First-principles data

Compound  Space group  Method  Bulk modulus B [GPa]
monoclinic AcLaTl2Se2S2  P2/m  PBEsol  41